First-principles data

We ran DFT-HSE06 on monoclinic Er$_2$OS$_2$ in P2$_1$/c (remark: 4f levels left out) and found that its calculated band gap is 3.63 eV. When tetragonal CuIn$_2$ in P4/mmm is calculated with DFT-HSE06, the calculated band gap is 0.00 eV.